Simulation summary

r²SCAN+U run on FeIn2SnO6 [P1] finished: Sn 5s electron count per atom (filled states) = 0.7, centre of gravity of the occupied Sn 5s states with respect to the top of the valence band = -7.89 eV, Sn 5p electron count per atom (filled states) = 0.9, centre of gravity of the occupied Sn 5p states with respect to the top of the valence band = -5.32 eV, O 2p electron count per atom (filled states) = 5.0, centre of gravity of the occupied O 2p states with respect to the top of the valence band = -3.91 eV
r²SCAN run on ScPtAuIn [F-43m] finished: reflectance trough wavelength = 440 nm, reflectivity at the bottom of the spectral dip = 34 %